Calculated properties

At the r2SCAN+rVV10 level, Li<sub>5</sub>O<sub>5</sub>Sb in C2/m shows a cell volume (Z = 2) of 210.8 Å³.
At the SevenNet-0 (machine-learned potential) level, GeZr2O6 in Immm shows a cell volume of 193.6 Å³, a number of atoms in the cell of 18 and a volume per atom of 10.76 Å³.
According to HSE06+D3(BJ), InSe in C2/m has a cell volume (24 atoms) of 664.5 Å³.
According to r2SCAN meta-GGA, Ag<sub>2</sub>MgO<sub>4</sub>Si in I-4 has a cell volume (16 atoms) of 207.1 Å³.
At the r2SCAN meta-GGA level, BSb in F-43m shows a cell volume of 145.3 Å³ and a number of formula units Z of 4.
According to r2SCAN+D4, Hf2ZrSe6 in P-3m1 has a cell volume of 238.6 Å³ and a number of formula units Z of 1.
At the r2SCAN meta-GGA level, HfSn<sub>4</sub>Ti<sub>6</sub> in R-3m shows a cell volume (hexagonal axes) of 639.5 Å³ and a number of formula units Z of 3.
According to r2SCAN+D4, SeTaTi in P4/nmm has a cell volume of 112.1 Å³, a number of atoms in the cell of 6 and a volume per atom of 18.69 Å³.